Simulation summary

r2SCAN run on Ni4Mg2La3 [C2/m] finished: La 5d projected DOS at the Fermi level (states/eV per La atom) = 0.70, La 4f projected DOS at the Fermi level (states/eV per La atom) = 0.053, Ni 3d projected DOS at the Fermi level (states/eV per Ni atom) = 0.35
r2SCAN run on Ir7Nd2 [R-3m] finished: Nd 5d projected DOS at the Fermi level (states/eV per Nd atom) = 0.28, Ir 5d projected DOS at the Fermi level (states/eV per Ir atom) = 0.92
r2SCAN run on Au6MnZr [C2/m] finished: Zr 4d projected DOS at the Fermi level (states/eV per Zr atom) = 1.00, Mn 3d projected DOS at the Fermi level (states/eV per Mn atom) = 0.27, Au 5d projected DOS at the Fermi level (states/eV per Au atom) = 0.080
r2SCAN+rVV10 run on Pt3IrBa8 [R-3m] finished: Ba 5d projected DOS at the Fermi level (states/eV per Ba atom) = 0.45, Ir 5d projected DOS at the Fermi level (states/eV per Ir atom) = 0.091, Pt 5d projected DOS at the Fermi level (states/eV per Pt atom) = 0.032
r2SCAN run on La8PtAu2 [C2/m] finished: La 5d projected DOS at the Fermi level (states/eV per La atom) = 0.81, La 4f projected DOS at the Fermi level (states/eV per La atom) = 0.11, Pt 5d projected DOS at the Fermi level (states/eV per Pt atom) = 0.16, Au 5d projected DOS at the Fermi level (states/eV per Au atom) = 0.057
r2SCAN run on AlGa2Ag [R3m] finished: Ag 4d projected DOS at the Fermi level (states/eV per Ag atom) = 0.074, Ga 4s projected DOS at the Fermi level (states/eV per Ga atom) = 0.14, Ga 4p projected DOS at the Fermi level (states/eV per Ga atom) = 0.28, Al 3p projected DOS at the Fermi level (states/eV per Al atom) = 0.21
r2SCAN run on W7V [R-3m] finished: V 3d projected DOS at the Fermi level (states/eV per V atom) = 0.54, W 5d projected DOS at the Fermi level (states/eV per W atom) = 0.27
r2SCAN run on Ga4PtNi [P4/mmm] finished: Ni 3d projected DOS at the Fermi level (states/eV per Ni atom) = 0.38, Pt 5d projected DOS at the Fermi level (states/eV per Pt atom) = 0.22, Ga 4s projected DOS at the Fermi level (states/eV per Ga atom) = 0.054, Ga 4p projected DOS at the Fermi level (states/eV per Ga atom) = 0.31
r2SCAN run on PtLaP [P6_3/mmc] finished: La 5d projected DOS at the Fermi level (states/eV per La atom) = 0.46, La 4f projected DOS at the Fermi level (states/eV per La atom) = 0.041, Pt 5d projected DOS at the Fermi level (states/eV per Pt atom) = 0.074, P 3p projected DOS at the Fermi level (states/eV per P atom) = 0.11
r2SCAN run on TaNb2W [F-43m] finished: Ta 5d projected DOS at the Fermi level (states/eV per Ta atom) = 0.82, Nb 4d projected DOS at the Fermi level (states/eV per Nb atom) = 0.97, W 5d projected DOS at the Fermi level (states/eV per W atom) = 0.78
r2SCAN run on Rh2TiMg2 [Cmmm] finished: Ti 3d projected DOS at the Fermi level (states/eV per Ti atom) = 0.42, Rh 4d projected DOS at the Fermi level (states/eV per Rh atom) = 0.26
r2SCAN run on RuTi4 [R-3m] finished: Ti 3d projected DOS at the Fermi level (states/eV per Ti atom) = 0.89, Ru 4d projected DOS at the Fermi level (states/eV per Ru atom) = 0.17
r2SCAN+rVV10 run on Sn3Sb2Se [P2_1/c] finished: Sn 5s projected DOS at the Fermi level (states/eV per Sn atom) = 0.15, Sn 5p projected DOS at the Fermi level (states/eV per Sn atom) = 0.25, Sb 5s projected DOS at the Fermi level (states/eV per Sb atom) = 0.035, Sb 5p projected DOS at the Fermi level (states/eV per Sb atom) = 0.50, Se 4p projected DOS at the Fermi level (states/eV per Se atom) = 0.24
r2SCAN run on Au4Si [C222_1] finished: Au 5d projected DOS at the Fermi level (states/eV per Au atom) = 0.030, Si 3p projected DOS at the Fermi level (states/eV per Si atom) = 0.13
r2SCAN run on SrNiSi [Pnma] finished: Sr 4d projected DOS at the Fermi level (states/eV per Sr atom) = 0.34, Ni 3d projected DOS at the Fermi level (states/eV per Ni atom) = 0.56, Si 3p projected DOS at the Fermi level (states/eV per Si atom) = 0.52
r2SCAN+rVV10 run on PdLaSb2 [P4/nmm] finished: La 5d projected DOS at the Fermi level (states/eV per La atom) = 0.68, La 4f projected DOS at the Fermi level (states/eV per La atom) = 0.13, Pd 4d projected DOS at the Fermi level (states/eV per Pd atom) = 0.58, Sb 5s projected DOS at the Fermi level (states/eV per Sb atom) = 0.027, Sb 5p projected DOS at the Fermi level (states/eV per Sb atom) = 0.59